DFT results

We ran r²SCAN+rVV10 on the monoclinic tungsten trioxide-type WO3 (010)–Re (0001) interface and found that its separation between the metal and substrate slabs is 1.14 Å.
We ran r²SCAN+rVV10 with HSE06 band edges on the Rb2S5 (001)/SnO2 (100) heterointerface, coincidence cell 2 and found that its ΔEv (Rb2S5 relative to SnO2) is 2.47 eV and its ΔEc (Rb2S5 relative to SnO2) is 2.37 eV.
We ran rVV10 on Bi_Co in delafossite CoPdO2 (14.3% Bi doping) and found that its average DOS within approximately ±0.4 eV of the Fermi level is 0.402 states/eV per atom.
We ran r²SCAN+rVV10 on a (001)-oriented monoclinic ZnN4H8Te surface (P21) (H termination above H (out of HTe), NH (out of N2H3), N, a half-occupied layer of H, NH2 (out of N2H3), H, Te (out of HTe) and Zn) and found that its shift of the outer H atoms toward the vacuum, relative to the slab midplane is -0.27 Å.
When tetragonal hafnium nickel silicide (HfNi2Si2) (I4/mmm) is calculated with r2SCAN meta-GGA, the Hf RMS displacement per axis at 298 K is 0.068 Å, the Ni RMS displacement per axis at 298 K is 0.070 Å and the Si RMS displacement per axis at 298 K is 0.067 Å.
We ran r²SCAN+rVV10 on monoclinic As4Se2S3 (C2/c) and found that its average Bader charge of As is 0.63 e, its average Bader charge of Se is -0.35 e and its average Bader charge of S is -0.60 e.
We ran r2SCAN meta-GGA on monoclinic intermetallic Ba2Ca3Pt2 (C2/m) and found that its Re εr at 633 nm wavelength is -6.2 and its imaginary relative permittivity (2nk) at 633 nm is 12.
When Co3Pt2Fe3 (R-3m) is calculated with SCAN+rVV10, the net magnetization is 1.99 μB/atom.
When monoclinic CdSbP (C2) (under uniaxial strain of +0.5% in the [100] direction) is calculated with r2SCAN meta-GGA, the lowest zone-centre optic mode frequency (negative when imaginary) is 49.14 cm-1.
When Zr2CoZn3 (R-3m) is calculated with r2SCAN meta-GGA, the atomic volume is 16.0 Å³ per atom.
When orthorhombic Al3GaP2As2 (Amm2) (-2.4% isotropic strain within the (010) plane) is calculated with GFN1-xTB (tight binding), the strain energy Es is 10.58 meV/atom and the avg. in-plane stress (+ = tension) is -3.280 GPa.
When orthorhombic thallium bismuth sulfide (Tl4Bi2S5) (Pnma) is calculated with r²SCAN+rVV10, the energy separation between the two highest valence bands is 0.00 eV.
When trigonal W3CsBr3Cl4 (P-31c) is calculated with r²SCAN+U+rVV10, the pressure derivative of the band gap is -49.5 meV/GPa, the calculated band gap volume deformation potential is 0.74 eV, the calculated change in the smallest direct energy gap per unit volumetric strain is 0.61 eV and the bulk modulus (K) is 14.9 GPa.
When monoclinic potassium lanthanum actinium telluride (K2LaAcTe4) (P2/m) is calculated with HSE06 hybrid DFT, the calculated energy gap is 2.33 eV.
We ran rVV10 on trigonal ScSiSe3 (P-31m) and found that its calculated minimum direct band gap is 1.143 eV.
When tetragonal titanium vanadium silicide (Ti2VSi2) (P4/mbm) (cell parameters taken from Hf2VSi2) is calculated with r2SCAN meta-GGA, the reflectivity at 589 nm is 51.33 %, the real part of the complex refractive index at 589 nm is 3.381, the k (589 nm) is 2.932, the real part of the complex refractive index at 193 nm is 1.999 and the k (193 nm) is 2.672.
When C6H3ClN2O5 (P21) is calculated with HSE06 hybrid DFT, the calculated energy gap is 2.58 eV.
When rhombohedral KMoB2O6 (R-3) is calculated with r²SCAN+U shifted to the HSE06 gap, the zero-frequency electronic refractive index is 2.01, the electronic dielectric constant is 4.04, the real part of the complex refractive index at 589 nm is 2.33, the zero-frequency electronic birefringence Δn(0) is 0.252, the 589 nm birefringence is 0.795 and the lowest photon energy with direct absorption coefficient α_dir ≥ 1 μm⁻¹ is 2.10 eV.
We ran r2SCAN meta-GGA on tetragonal Cu2Ba3O4F2 (I4/mmm) (300 K) and found that its upper cut-off frequency enclosing 50% of the integrated spectral thermal conductivity κ(ω) for 100 nm grains is 92 cm-1 and its upper cut-off frequency enclosing 90% of the integrated spectral thermal conductivity κ(ω) for 100 nm grains is 309 cm-1.
When V_N in orthorhombic GaMg2PN4 (Pmn21) (4b site (0.22, 0.81, 0.09)) is calculated with DD-RSH-CAM (remark: further charges may be stable), the (−/0) defect level above the top of the valence band is 3.59 eV and the (−/0) defect level below the bottom of the conduction band is 1.32 eV.
When monoclinic titanium tungsten oxide (TiWO4) (P2/m) is calculated with r²SCAN+U, the density is 7.41 g/cm3.
We ran r2SCAN meta-GGA on monoclinic SnSc6As2Te3 (C2/m) and found that its σ_abs/V for a small spherical nanoparticle in water at λ = 400–700 nm is 14 μm²/μm³ and its σ_abs/V for a small spherical nanoparticle in water at λ = 700–1350 nm is 7.2 μm²/μm³.
When positive charge carriers (holes) in orthorhombic lead lanthanum vanadium oxide (PbLa3VO8) (Cmcm) is calculated with r²SCAN + spin-orbit coupling, the Seebeck coefficient (1e+18 cm⁻³ doping, 900 K) is 796 uV/K, the Seebeck coefficient (1e+19 cm⁻³ doping, 900 K) is 597 uV/K, the Seebeck coefficient (1e+20 cm⁻³ doping, 900 K) is 399 uV/K and the Seebeck coefficient (1e+21 cm⁻³ doping, 900 K) is 197 uV/K.
We ran DD-r²SCANH on HfSn2SiO8 (Immm) and found that its calculated energy gap is 4.94 eV.
When trigonal Pa2N2S (P-3m1) is calculated with r2SCAN meta-GGA, the energy above the convex hull is 0.0 meV/atom, the cohesion energy is 7.16 eV per atom, the density is 10.1 g/cm3 and the formation energy with SOC is -2.122 eV per atom.
We ran r²SCAN+rVV10 on monoclinic strontium palladium antimonide (Sr2Pd2Sb) (C2/c) and found that its shear modulus is 26.8 GPa, its Young's modulus E is 70.6 GPa, its Poisson's ratio (μ) is 0.32, its density is 6.86 g/cm3, its bulk modulus (K) is 63.8 GPa and its universal anisotropy index A^U is 0.18.
When monoclinic Ti4CN (P21/c) is calculated with r2SCAN meta-GGA, the bulk elastic modulus is 205 GPa.
When the AlF3 (0001)/Ta2O5 (100) heterointerface is calculated with r²SCAN+rVV10 with HSE06 band edges, the ΔEv (AlF3 relative to Ta2O5) is -3.21 eV and the ΔEc (AlF3 relative to Ta2O5) is 2.85 eV.
When orthorhombic barium molybdenum sulfide (Ba2MoS4) (Pnma) is calculated with r2SCAN meta-GGA, the enthalpy of formation is -1.64 eV per atom.
When HfZrSn2S8 (P2/m) (1 + 1 superlattice) is calculated with r²SCAN+rVV10 (remark: doubtful: it includes the strain energy of another functional's geometry), the enthalpy of formation is -1.16 eV per atom.
We ran r²SCAN+rVV10 on MgHgTe2 (I-42d) and found that its Mg RMS displacement per axis at 298 K is 0.150 Å, its Hg RMS displacement per axis at 298 K is 0.190 Å and its Te RMS displacement per axis at 298 K is 0.141 Å.
When tetragonal titanium rhodium zinc germanide (TiRh4Zn2Ge) (P4/mmm) is calculated with PET-MAD-S 1.6 (machine-learned potential) (remark: without LO-TO splitting), the highest phonon wavenumber at q = 0 (without LO–TO splitting) is 282 cm-1.